NbW2 (space group I4/mmm) by DFT (r2SCAN) → Nb 4d projected DOS at the Fermi level (states/eV per Nb atom) 0.31, W 5d projected DOS at the Fermi level (states/eV per W atom) 0.24
Cd₂TeSe (space group I-42d), V_Se by DD-RSH-CAM (remark: further charges may be stable) → (2+/0) transition level above the valence band 1.21 eV, (2+/0) transition level below the conduction band 0.67 eV